First-principles data

SevenNet-0 (machine-learned potential) run on AlB2-type scandium diboride [P6/mmm, #191] finished: volume of the unit cell = 30.24 Å³, number of atoms in the cell = 3, volume per atom = 10.08 Å³